DFT results

We ran r2SCAN + SOC on BaNbO3 (P63/mmc) (remark: The undoped crystal's own electrons and holes change the coefficient by 10 μV/K or more up to 10¹⁹ per cm³ at 300 K, up to 10²⁰ at 600 K and up to 10²⁰ at 900 K, and the second set's often at heavier doping and lower temperature too. Those values hang on the gap, and on giving electrons and holes the same relaxation time. r2SCAN usually makes a gap too narrow. HSE06 gives these bands a gap of 0.84 eV) and found that its undoped Seebeck coefficient (300 K) is 79 μV/K and its undoped Seebeck coefficient (600 K) is 54 μV/K.
When tetragonal AgInS2 is calculated with HSE06 + SOC, the undoped Seebeck coefficient (900 K) is -591 μV/K.
When Li2IrIn (F-43m) is calculated with r2SCAN + SOC (remark: The undoped crystal's own electrons and holes change the coefficient by 10 μV/K or more up to 10²¹ per cm³ at 300 K, up to 10²¹ at 600 K and up to 10²¹ at 900 K, and the second set's often at heavier doping and lower temperature too. Those values, of which some even have their sign reversed, hang on the overlap, and on giving electrons and holes the same relaxation time. HSE06 gives these bands no gap), the undoped Seebeck coefficient (300 K) is -5 μV/K, the undoped Seebeck coefficient (600 K) is -10 μV/K and the undoped Seebeck coefficient (900 K) is -15 μV/K.
We ran HSE06 + SOC on Cu2ZrTe3 (C2/m) and found that its undoped Seebeck coefficient (300 K) is 101 μV/K, its undoped Seebeck coefficient (600 K) is 36 μV/K and its undoped Seebeck coefficient (900 K) is 15 μV/K.
When CuAuTeSe3 (P21/m) is calculated with r2SCAN + SOC (remark: The undoped crystal's own electrons and holes change the coefficient by 10 μV/K or more up to 10¹⁹ per cm³ at 300 K, up to 10²⁰ at 600 K and up to 10²⁰ at 900 K, and the second set's often at heavier doping and lower temperature too. Those values, of which some even have their sign reversed, hang on the gap, and on giving electrons and holes the same relaxation time. r2SCAN usually makes a gap too narrow. HSE06 gives these bands a gap of 0.37 eV), the undoped Seebeck coefficient (third, 300 K) is 203 μV/K, the undoped Seebeck coefficient (third, 600 K) is 156 μV/K and the undoped Seebeck coefficient (third, 900 K) is 119 μV/K.
When AgNb3O8 (Ibam) is calculated with r2SCAN + SOC, the undoped Seebeck coefficient (a, 900 K) is -908 μV/K, the undoped Seebeck coefficient (b, 900 K) is -166 μV/K and the undoped Seebeck coefficient (c, 900 K) is -366 μV/K.
When Sn3GeO5 (P21) is calculated with r2SCAN + SOC, the undoped Seebeck coefficient (second, 900 K) is -444 μV/K and the undoped Seebeck coefficient (third, 900 K) is 473 μV/K.
We ran r2SCAN + SOC on La2Ru3Ge5 (Ibam) (remark: The undoped crystal's own electrons and holes change the coefficient by 10 μV/K or more up to 10²¹ per cm³ at 300 K, up to 10²¹ at 600 K and up to 10²¹ at 900 K, and the second set's often at heavier doping and lower temperature too. Those values hang on the overlap, and on giving electrons and holes the same relaxation time. HSE06 gives these bands no gap) and found that its undoped Seebeck coefficient (c, 300 K) is 15 μV/K, its undoped Seebeck coefficient (c, 600 K) is -3 μV/K and its undoped Seebeck coefficient (c, 900 K) is -9 μV/K.
When SmMgGa (P-62m) is calculated with r2SCAN + SOC (remark: The undoped crystal's own electrons and holes change the coefficient by 10 μV/K or more up to 10²⁰ per cm³ at 300 K, up to 10²¹ at 600 K and up to 10²¹ at 900 K, and the second set's often at heavier doping and lower temperature too. Those values, of which some even have their sign reversed, hang on the overlap, and on giving electrons and holes the same relaxation time. r2SCAN can close a real gap. In the DFT code and without spin-orbit coupling, HSE06 gives these bands no gap), the undoped Seebeck coefficient (300 K) is -26 μV/K, the undoped Seebeck coefficient (600 K) is -37 μV/K and the undoped Seebeck coefficient (900 K) is -35 μV/K.
When CaYBiSe4 (P2/m) is calculated with HSE06 + SOC, the undoped Seebeck coefficient (900 K) is -222 μV/K.
We ran HSE06 + SOC on BeP2 (C2/c) and found that its undoped Seebeck coefficient (900 K) is 34 μV/K.
When Sr4PdTi3O12 (P-1) is calculated with r2SCAN + SOC (remark: The undoped crystal's own electrons and holes change the coefficient by 10 μV/K or more up to 10¹⁹ per cm³ at 900 K, and the second set's often at heavier doping and lower temperature too. Those values hang on the gap, and on giving electrons and holes the same relaxation time. r2SCAN usually makes a gap too narrow), the undoped Seebeck coefficient (best conducting, 600 K) is -794 μV/K, the undoped Seebeck coefficient (best conducting, 900 K) is -539 μV/K, the undoped Seebeck coefficient (second, 600 K) is -795 μV/K, the undoped Seebeck coefficient (second, 900 K) is -539 μV/K and the undoped Seebeck coefficient (third, 900 K) is -329 μV/K.